Computed values

Bi2ZnK4 (No. 20)
functional: r2SCAN+rVV10
remark: without LO-TO splitting
highest zone-center phonon frequency: 261 cm⁻¹

GaBa2AsP (No. 59)
functional: r2SCAN+rVV10
electrons per atom (filled shells, Ba 5p): 6.0
band centre from the Fermi level (filled shells, Ba 5p): -13.81 eV
electrons per atom (filled shells, Ga 4s): 1.2
band centre from the Fermi level (filled shells, Ga 4s): -7.13 eV
electrons per atom (filled shells, Ga 4p): 2.3
electrons per atom (filled shells, As 4s): 1.7

CoMn2Ge (No. 123)
functional: r2SCAN
field gradient Vzz (Mn): -6.04 ×10²¹ V/m²
field gradient's asymmetry (Mn): 0.00
quadrupole coupling size (Mn): 48.2 MHz
highest NQR line (Mn): 14.5 MHz
field gradient Vzz (Co): -2.23 ×10²¹ V/m²
field gradient's asymmetry (Co): 0.00

ordered GaP0.2As0.8 (No. 82)
functional: PET-OMAD-S (machine-learned potential)
formation energy: -0.33 eV per atom

Hf3Ir2CuAl3 (P-62m)
functional: r2SCAN
states at Fermi level with spin-orbit coupling: 0.22 per eV per atom
cohesive energy with spin-orbit coupling: 5.88 eV/atom

Ga5NPAs3 (No. 8), at 2 gigapascals
functional: HSE06
longest distance from N to its first shell of neighbours: 2.140 Å
change in volume: -2.160 %

tetragonal SrSnO3 (I4/mcm), Sr on Sn's site
functional: r2SCAN with HSE06 band edges
remark: further charges may be stable
zero phonon line (electron capture at charge -1): 1.91 eV
relaxation energy (electron capture at charge -1): 1.38 eV
mean phonon energy (electron capture at charge -1): 52 meV
lower bound on the Huang Rhys factor (electron capture at charge -1): 26.4
classical barrier to nonradiative capture (electron capture at charge -1): 0.05 eV

NbLaSr2N4 (No. 31)
functional: r2SCAN
largest longitudinal e: 1.75 C/m²
largest longitudinal d: 63.1 pC/N
largest shear d: 72.3 pC/N
size of hydrostatic d: 17.5 pC/N
largest longitudinal g: 218 mV m/N
largest thickness coupling k2: 19.7 %